Simulation summary

| formula | symmetry | case | functional | remark | result | experimental value |
|---|---|---|---|---|---|---|
| tetragonal Ba2Pt2ZnI2 | I4/mmm | - | r2SCAN+rVV10 | - | ρ 7.55 g cm⁻³; cohesive energy 4.21 eV per atom; electronic DOS g(E_F) 0.205 per eV per atom | - |
| rhombohedral RaThBr6 | R-3 | - | r²SCAN | - | r2SCAN high-frequency relative permittivity 3.73 | - |
| ThCrH8 | Amm2 | - | r²SCAN | - | maximum magnetic moment on an individual atom 1.31 Bohr magnetons; μ_0M 0.30 T; abs(P(E_F)) 7 %; energy gain of the FM state over the most stable alternative spin configuration 17.1 meV per magnetic atom | - |
| L21 NbRu2Al | - | - | AM05 | - | formation energy per atom -0.63 eV per atom | - |
| orthorhombic CaGeN2 | Pna21 | - | GGA-PBEsol | - | minimum directional electron effective mass 0.29 m_e; maximum directional electron effective mass 0.39 m_e; DOS effective mass of electrons m_de 0.32 m_e; splitting between the lowest and next conduction bands at the conduction band minimum 1.11 eV; minimum energy separation to the next conduction band for states near the CBM 0.92 eV; hole effective mass in the lightest direction 1.90 m_e | - |
| A15 W3Si | - | - | GGA-PBEsol | - | polycrystalline Poisson's ratio ν (Hill average) 0.285; longitudinal sound velocity v_l (polycrystalline) 5.527 km s⁻¹; shear sound speed (polycrystalline) 3.029 km s⁻¹; θ_D from elastic constants 410.0 K | - |
| hexagonal NdRu3Si2 | P6/mmm | - | r²SCAN | 4f moments left out; the magnetic order is undecided | maximum magnetic moment on an individual atom 0.27 Bohr magnetons; μ_0M 0.00 T; abs(P(E_F)) 0.0 %; energy gain of the FM state over the most stable alternative spin configuration 0.0 meV per magnetic atom | - |
| Y2Ag | Pnma | (010) surface | r²SCAN | - | surface formation energy 1.12 J m⁻² | - |
| TiSiC2 | P3m1 | +2% uniaxial strain along [0001] | GGA-PBEsol | - | atomic volume 11.6 Å3/atom | - |
| W4Nb | R-3m | - | GGA-PBEsol | - | room-temperature resistivity 4.2 μΩ·cm | - |
| greenockite (cadmium monosulfide) | - | +1.5% biaxial strain in the (0001) plane | PBE0@PBE | - | calculated direct gap E_g,dir 2.784 eV | unstrained CdS (wurtzite, P63mc): band gap 2.5 eV (bulk) |
| triclinic HBr3 | P-1 | - | HSE | - | calculated minimum direct band gap 3.05 eV | - |
| rhombohedral MoTiN2 | R3m | - | GGA-PBEsol | - | C44 17.95 GPa; directionally averaged bare plasma frequency 2.281 eV; Drude ħω_p (ab-plane component) 2.500 eV; product of resistivity and electron mean free path, averaged over directions 28.96 10⁻¹⁶ Ω m²; basal-plane ρλ 25.03 10⁻¹⁶ Ω m² | - |
| RbNa2BN2 | I4/mmm | - | QSGW with the vertex | - | bandgap E_g (QSGW + vertex) 4.83 eV; smallest direct gap in vertex-corrected quasiparticle self-consistent GW 5.32 eV | - |
| TiTaMo2 | P4mm | - | GGA-PBEsol | - | lowest optical phonon frequency at Γ (imaginary shown as negative) 123.0 cm-1; ab-plane electron-phonon resistivity at 300 K 13.76 μΩ·cm; c-axis electron-phonon resistivity at 300 K 18.68 μΩ·cm; λ_ep 0.593; 300 K electron mean free path 4.804 nm | - |
| ScInGaN3 | P3m1 | - | GGA-PBEsol | - | θ_D from elastic constants 588.3 K | - |